formula & symmetry & functional & inverse range of the dielectric screening [Å⁻¹] \\
\hline
KCuZrSe3 & Cmcm & a fit to the RPA's screening (on r2SCAN's bands) & 1.21 \\
La2CuInSe5 & Pnma & a fit to the RPA's screening (on r2SCAN's bands) & 1.26 \\